Q: What does r2SCAN+rVV10 give for Na₃AlSe₃ (#14)?
A: The elastic constant (C46) is 3.5 GPa.

Task: estimate the GGA-PBEsol result for IrPdSi₂ (#31).
Answer: density of states within about 0.2 eV of the Fermi level 0.178 states/eV per atom, shear modulus (Hill average) 98.81 GPa, Young's modulus (Hill average) 255.8 GPa, Poisson's ratio (Hill average) 0.294, longitudinal speed of sound in a polycrystal 5.734 km/s and transverse speed of sound in a polycrystal 3.096 km/s

Q: What does r²SCAN give for AgZnGaF₆ (#163)?
A: The electrons per atom (filled shells, Ga 4p) is 0.5, the band centre from the valence band top (filled shells, Ga 4p) is -5.66 eV, the electrons per atom (filled shells, F 2p) is 5.6 and the band centre from the valence band top (filled shells, F 2p) is -4.40 eV.

Task: estimate the r2SCAN+rVV10 result for AgPuSe₂ (#113).
Answer: energy above hull 14 meV/atom, cohesive energy 4.31 eV/atom, density 8.32 g/cm³ and formation energy with spin-orbit coupling -1.211 eV/atom

Task: estimate the r²SCAN result for MgZr₆In (#200).
Answer: absorption of a small sphere in water (400 to 700 nm) 17 μm²/μm³ and absorption of a small sphere in water (700 to 1350 nm) 3.9 μm²/μm³

Task: estimate the r²SCAN result for monoclinic wolframite-type CuWO4 (P2/c).
Answer: net magnetic moment 0.00 μB per atom

Task: estimate the r2SCAN+rVV10 result for SrBiF6 (R-3m).
Answer: formation energy -2.93 eV per atom

Task: estimate the HSE06 result for I-42d ZnSnAs2(110) on F-43m CdS(110) (remark: not checked against measurements).
Answer: valence offset (film less substrate) 1.46 eV and conduction offset (film less substrate) 0.01 eV

Task: estimate the r2SCAN+rVV10 result for GaIrSe₃ (#11).
Answer: nearest neighbours (Ga–Se) 2.36 Å and nearest neighbours (Ir–Se) 2.46 Å

Q: What does r2SCAN+rVV10 with HSE06 band edges give for N on Te's site in K2Te (Fm-3m) (in the growth that favours it most)?
A: The formation energy with Fermi level at valence band top (charge +2) is 1.49 eV, the formation energy with Fermi level at valence band top (charge +1) is 2.43 eV, the formation energy with Fermi level at valence band top (charge 0) is 3.11 eV and the formation energy with Fermi level at valence band top (charge -1) is 5.92 eV.

Q: What does r²SCAN give for AgP₃O₉ (#20) (300 K)?
A: The frequency below which heat is carried (90%) is 250 cm-1.

Task: estimate the r2SCAN+rVV10 result for spinel ZnGa₂O₄.
Answer: bulk modulus 202 GPa
As measured, it has a bulk modulus of 233 GPa (spinel).